DFT results

r2SCAN+rVV10 run on AuCl3Rb [C2/m] finished: net moment per formula unit = 0.00 μB
r2SCAN+U run on lithiophilite (lithium manganese phosphate) finished: net moment per formula unit = 0.00 μB